Simulation summary

MnNiCl2Br2 in C2/m by r2SCAN+rVV10 -> largest local spin magnetic moment μ_spin 4.445 Bohr magnetons
LiSrSb in Pnma by r²SCAN -> formation energy -1.14 eV atom⁻¹
guyanaite (CrO(OH)) in Pmn2_1 by GGA-PBE -> magnetization M 0.00 μ_B/atom
LiGaSnS4 in I-4 by r2SCAN+rVV10 -> formation energy -0.86 eV atom⁻¹
Li3AuO in Pm-3m by r²SCAN -> volumetric mass density 6.42 g/cc, energy above the convex hull of competing phases 138 meV/atom, cohesive energy of the solid 3.46 eV atom⁻¹
CoHBO3 in P-1 by r²SCAN -> formation energy -1.68 eV atom⁻¹
Gd2Ni2In in Cmmm by r²SCAN -> formation energy -0.48 eV atom⁻¹
NiBi2Se in R-3m by r²SCAN -> current spin polarization P (majority minus minority) 0.0 %, ωp,min over all directions 0.96 eV, highest Drude plasma frequency along any direction 3.77 eV, resistivity–mean free path product 28.8 10⁻¹⁶ Ω m², resistivity times electron mean free path along the axis where the product is smallest 20.0 10⁻¹⁶ Ω m², ρ0λ along the worst transport axis 245.7 10⁻¹⁶ Ω m²
B2 AuZn, +1% uniaxial strain along [111] by r²SCAN -> mean density of states in a window of roughly ±0.2 eV centred on EF 0.223 states/eV per atom, mean magnitude of the group velocity on the Fermi surface 15.86 10⁵ m/s, direction-averaged Drude plasma frequency 9.740 eV, unscreened plasma energy in the basal plane 9.725 eV, intraband plasma frequency ωp (E ∥ c) 9.769 eV, direction-averaged ρλ 8.139 10⁻¹⁶ Ω m²
zinc-blende BP in F-43m, +1.5% biaxial strain in the (001) plane by PET-OMat-S (machine-learned potential) -> energy relative to the unstrained structure 5.502 meV/atom, mean in-plane stress σ∥ (positive = tensile) 4.964 GPa
NbS2Cl2 in C2/m by HSE -> calculated direct gap Eg^dir 2.49 eV
PtS2, two-dimensional structure, two layers, parallel, S over a deeper S by r2SCAN+D3(BJ)+SOC -> binding energy per unit area between the two layers 0.387 J m-2